Simulation summary

* La2SSeH2 (P-3m1), on the lattice of Y2SSeH2: r2SCAN meta-GGA minimum optical phonon frequency ω_min at the Γ point (imaginary modes negative) 123.0 cm^-1, ε∞ (isotropic average) 7.594, n_avg (long-wavelength limit, mean over directions) 2.756, extraordinary minus ordinary refractive index -0.039
* tetragonal beryllium telluride (#136), +2% strain along [110], no Poisson relaxation: r2SCAN meta-GGA minimum optical phonon frequency ω_min at the Γ point (imaginary modes negative) 29.60 cm^-1, ε∞ (isotropic average) 6.492, n_avg (long-wavelength limit, mean over directions) 2.548 [experimental value: unstrained BeTe (F-43m): refractive index = 2.65 (at 589 nm); unstrained BeTe (zinc blende, F-43m): electronic permittivity = 7 (298 K, infrared reflection)]
* In2GeSTe2 (P3m1): PET-OMat-S (machine-learned potential) minimum optical phonon frequency ω_min at the Γ point (imaginary modes negative) 47.71 cm^-1
* tetragonal ScAuAg2 (#99): DFT (PBEsol) minimum optical phonon frequency ω_min at the Γ point (imaginary modes negative) 88.84 cm^-1, phonon-limited in-plane resistivity ρab at 300 K 14.90 uOhm cm, e-ph resistivity at 300 K (I ∥ c) 10.99 uOhm cm, dimensionless electron–phonon coupling λel-ph 0.287, electron mean free path at 300 K 10.47 nm
* monoclinic HgZn3S4 (#8), external pressure of 1 GPa: r2SCAN meta-GGA minimum optical phonon frequency ω_min at the Γ point (imaginary modes negative) 29.14 cm^-1
* AgAlTe2 (Pmn21): DFT (PBEsol) minimum optical phonon frequency ω_min at the Γ point (imaginary modes negative) 22.31 cm^-1
* cubic SrZn5 (#216): HSE06 hybrid DFT minimum optical phonon frequency ω_min at the Γ point (imaginary modes negative) 59.49 cm^-1
* rhombohedral Cd5Sn3Se8 (#166), -1.5% biaxial strain parallel to (0001): r2SCAN meta-GGA minimum optical phonon frequency ω_min at the Γ point (imaginary modes negative) 43.39 cm^-1
* tetragonal Al4P3As (#115), -1% biaxial strain parallel to (001): HSE06 hybrid DFT minimum optical phonon frequency ω_min at the Γ point (imaginary modes negative) 100.0 cm^-1
* R-niobium pentoxide (#12), -2% strain applied along the [001] axis: r2SCAN meta-GGA minimum optical phonon frequency ω_min at the Γ point (imaginary modes negative) 116.2 cm^-1, ε∞ (isotropic average) 4.954, n_avg (long-wavelength limit, mean over directions) 2.226 [experimental value: unstrained Nb2O5 (B, C2/c): refractive index = 2.64 (at 632.8 nm)]
* orthorhombic Cs2PtCl2Br2 (#25), -1% biaxial strain parallel to (001): HISS minimum optical phonon frequency ω_min at the Γ point (imaginary modes negative) 49.27 cm^-1
* tetragonal Ba2GaO3Cl (#129), same cell size and shape as Ba2ScO3Cl: DFT (PBEsol) minimum optical phonon frequency ω_min at the Γ point (imaginary modes negative) -44.89 cm^-1, ε∞ (isotropic average) 4.435, n_avg (long-wavelength limit, mean over directions) 2.106, extraordinary minus ordinary refractive index -0.106
* tetragonal SrPdRuGe2 (#119): HISS minimum optical phonon frequency ω_min at the Γ point (imaginary modes negative) 125.3 cm^-1
* tetragonal NbCo3Al2 (#123), external pressure of 20 GPa: SevenNet-0 (machine-learned potential) minimum optical phonon frequency ω_min at the Γ point (imaginary modes negative) 102.6 cm^-1
* orthorhombic Ti2VSi6 (#21): PET-OMat-S (machine-learned potential) minimum optical phonon frequency ω_min at the Γ point (imaginary modes negative) 134.3 cm^-1
* Mn2F3I (Cm): r²SCAN+D3(BJ) (remark: not the ground state) minimum optical phonon frequency ω_min at the Γ point (imaginary modes negative) -43.80 cm^-1